DFT results

AgAlSe₂ [P-4m2] by r²SCAN+D3(BJ)-ATM -> cell volume V (4 atoms) 97.11 Å³, volume per atom 24.28 Å³
pyrophyllite dehydroxylate (Al₂Si₄O₁₁) by r²SCAN+D3(BJ) -> volume of the unit cell 217.5 Å³, number of formula units Z 1
MgZnF4 [Cmmm] by revPBE -> cell volume V 146.5 Å³, number of formula units Z 2, volume per atom 12.21 Å³
SbGaB₂N₄ [Amm2] by LDA -> volume of the conventional unit cell (Z = 2) 155.0 Å³
MgHg₂Be₂Te₅ [R3m] by PBEsol -> conventional cell volume (hexagonal axes, Z = 6) 1751 Å³, volume per atom 29.19 Å³
Ti₆Mn₃Al₂Tl [Cmmm] by PET-OMat-S (machine-learned potential) -> volume of the conventional unit cell (24 atoms) 368.1 Å³
Mg₂Ti₆C₇ [Fm-3m] by r2SCAN -> unit-cell volume 670.8 Å³, number of formula units Z 4, volume per atom 11.18 Å³
Sc(OH)₂Br [P-3m1] by r²SCAN+rVV10 -> unit cell volume (18 atoms) 261.0 Å³
Y₃AlO₆ [R3] by MACE-MPA-0 (machine-learned potential) -> unit cell volume (hexagonal axes, 30 atoms) 390.4 Å³
ZrSe₂ [R-3m] by vdW-DF2 -> volume of the conventional unit cell (hexagonal axes) 262.0 Å³, number of formula units Z 3
Pt4Bi3SbAs4 [R3] by PBEsol -> volume of the unit cell (hexagonal axes, Z = 3) 757.8 Å³
SiGeS₄ [P2₁] by rVV10 -> conventional cell volume 286.5 Å³, number of formula units Z 2
Zr₃Pb₂C₂ [R-3m] by r2SCAN -> volume of the unit cell (hexagonal axes) 400.5 Å³, number of atoms in the cell 21
anti-ThCr2Si2-type La₂BiO₂ by PBEsol -> volume of the unit cell (Z = 2) 228.2 Å³, volume per atom 22.82 Å³
Mg2IrAl [F-43m] by r2SCAN -> unit cell volume (Z = 4) 249.0 Å³
Zr₅Cu₂Al [I4/mmm] by PBEsol -> cell volume 294.8 Å³, number of formula units Z 2
PtTe₂ [P-3m1] by SCAN+rVV10 -> conventional cell volume 71.85 Å³, number of formula units Z 1
TiWCAs [P-6m2] by r2SCAN -> unit-cell volume 105.4 Å³, number of atoms in the cell 8
MgYNi₂Ga₂ [P-3m1] by rev-vdW-DF2 -> cell volume V (Z = 1) 99.29 Å³, volume per atom 16.55 Å³
monoclinic K₂TeBr₆ [P2₁/c] by r²SCAN+rVV10 -> cell volume V 594.4 Å³, number of formula units Z 2
CoAuO₂ [R-3m] by r²SCAN+rVV10 -> conventional cell volume (hexagonal axes) 130.0 Å³, number of atoms in the cell 12
Cr [Im-3m] by PBEsol -> unit cell volume 22.22 Å³, number of atoms in the cell 2
AgSb₂ [Pa-3] by r2SCAN -> unit cell volume (12 atoms) 309.8 Å³
BaAu₂Si [R3m] by r2SCAN -> unit cell volume (hexagonal axes, Z = 3) 302.1 Å³
AgBi₄S₇ [Cm] by r²SCAN+rVV10 -> volume of the conventional unit cell 587.0 Å³, number of formula units Z 2, volume per atom 24.46 Å³
antifluorite Li₂Te by PET-OMAD-S (machine-learned potential) -> volume of the conventional unit cell 268.0 Å³, number of formula units Z 4, volume per atom 22.33 Å³
half-Heusler ScPdSb by r2SCAN -> cell volume 255.0 Å³, number of formula units Z 4
CdPd₂Ag [Fm-3m] by AM05 -> conventional cell volume (Z = 4) 257.2 Å³
BaGa₂Se₄ [I4/m] by PBEsol -> volume of the conventional unit cell 381.6 Å³, number of atoms in the cell 14
Au3NbS3Se [R3m] by r2SCAN -> cell volume V (hexagonal axes) 629.1 Å³, number of atoms in the cell 24, volume per atom 26.21 Å³
beta-Ga₂O₃ [C2/m] by PET-OMAD-S (machine-learned potential) -> unit cell volume 211.5 Å³, number of atoms in the cell 20
Cs3TiTe3 [C2/m] by r²SCAN+rVV10 -> conventional cell volume 1248 Å³, number of atoms in the cell 28